Calculated properties

formula	space group	theory	result
Cu2Ir	Cmcm	GGA-PBEsol	conventional cell volume (Z = 4) 149.6 Å³; volume per atom 12.46 Å³
tetragonal LiLuCl4	I4_1/a	r2SCAN meta-GGA	cell volume V (24 atoms) 522.3 Å³
Sc3SiC	P4/mbm	r2SCAN meta-GGA	unit cell volume 172.6 Å³; number of formula units Z 2
tetragonal CdS	P4_2/mnm	PET-OMAD-S (machine-learned potential)	cell volume (8 atoms) 208.2 Å³
trigonal Ga2TeSe	P3m1	PBE+D3(BJ)	volume of the conventional unit cell (8 atoms) 216.5 Å³
orthorhombic PdCu7	Pmm2	GFN1-xTB (tight binding)	cell volume V (Z = 1) 112.0 Å³
cubic WCo4Cu	F-43m	EAM (force field)	conventional cell volume 296.0 Å³; number of atoms in the cell 24
orthorhombic Ba3Zn2Ge2	Immm	GGA-PBEsol	unit cell volume (Z = 2) 414.5 Å³
HgMnTe	P4/nmm	r2SCAN meta-GGA	cell volume 185.7 Å³; number of atoms in the cell 6
triclinic NbTeSI2	P-1	r²SCAN+rVV10	conventional cell volume (10 atoms) 312.6 Å³; volume per atom 31.26 Å³
orthorhombic Ba3SiSe	Imma	PBE0	cell volume 865.6 Å³; number of formula units Z 4
tetragonal CsInAs	P4/nmm	r²SCAN+rVV10	unit cell volume 205.6 Å³; number of atoms in the cell 6; volume per atom 34.27 Å³